With r2SCAN, we obtain for ScHf3Mn8 (Cm) a volume magnetization μ_0M of 0.28 T and a spin polarization at the Fermi level of 19 %.

Calculations on usovite-type Ba2CaMnFe2F14 with r2SCAN+U yield a volume magnetization μ_0M of 0.21 T.

Calculations on Tl3Ce3PaSe8 (R-3m) with r2SCAN+rVV10 yield a volume magnetization μ_0M of 0.095 T.

With r2SCAN, we obtain for BaCa3Ni (Pm-3m) a volume magnetization μ_0M of 0.026 T and a spin polarization at the Fermi level of -34 %.

With r2SCAN, we obtain for V6GaAs (Pm-3) a volume magnetization μ_0M of 0.12 T and a spin polarization at the Fermi level of -39 %.

With r2SCAN, we obtain for Li4CeY3S8 (R-3m) a volume magnetization μ_0M of 0.035 T.

Calculations on CsCu2CoBr8 (P-1) with r2SCAN+U+rVV10 yield a volume magnetization μ_0M of 0.002 T and a spin polarization at the Fermi level of 66 %.

With r2SCAN, we obtain for CeYS2F2 (P4mm) a volume magnetization μ_0M of 0.11 T.

Calculations on Sc3Zr3FeSb2 (P-62m) with r2SCAN yield a volume magnetization μ_0M of 0.18 T and a spin polarization at the Fermi level of 5 %.

With r2SCAN, we obtain for WCrIr6 (P-6m2) a volume magnetization μ_0M of 0.14 T and a spin polarization at the Fermi level of 41 %.

Calculations on Sr8Au2Zn (C2/m) with r2SCAN yield a volume magnetization μ_0M of 0.005 T and a spin polarization at the Fermi level of 11 %.

With r2SCAN, we obtain for Ta3Fe2 (P4/mmm) a volume magnetization μ_0M of 0.30 T and a spin polarization at the Fermi level of 49 %.

Calculations on Li3V5O8 (C2/m) with r2SCAN+U yield a volume magnetization μ_0M of 0.16 T.

Calculations on CsCu2NiBr8 (C2/m) with r2SCAN+U+rVV10 yield a volume magnetization μ_0M of 0.027 T and a spin polarization at the Fermi level of -55 %.

Calculations on FeCo14Ge (P4/mmm) with r2SCAN yield a volume magnetization μ_0M of 1.83 T and a spin polarization at the Fermi level of -60 %.

Calculations on MnTaTe4 (P-3m1) with r2SCAN+rVV10 yield a volume magnetization μ_0M of 0.24 T and a spin polarization at the Fermi level of 28 %.

With r2SCAN+rVV10, we obtain for RbNa2PuI6 (R3) a volume magnetization μ_0M of 0.14 T.

Calculations on Na3Bi2MnS6 (C2/m) with r2SCAN yield a volume magnetization μ_0M of 0.17 T.

Calculations on Ni3Pt4Ga2 (C2/m) with r2SCAN yield a volume magnetization μ_0M of 0.21 T and a spin polarization at the Fermi level of -31 %.

With r2SCAN+rVV10, we obtain for Y2FeB (R3m) a volume magnetization μ_0M of 0.15 T and a spin polarization at the Fermi level of 64 %.

With r2SCAN, we obtain for Fe6AlGe (P-6m2) a volume magnetization μ_0M of 1.80 T and a spin polarization at the Fermi level of -25 %.

Calculations on Rb2LiPuBr6 (P21/c) with r2SCAN+U yield a volume magnetization μ_0M of 0.17 T.

Calculations on Fe2Ni8B (Immm) with r2SCAN yield a volume magnetization μ_0M of 1.00 T and a spin polarization at the Fermi level of -49 %.

With r2SCAN, we obtain for Ca4ZnGa2 (R-3m) a volume magnetization μ_0M of 0.035 T and a spin polarization at the Fermi level of -43 %.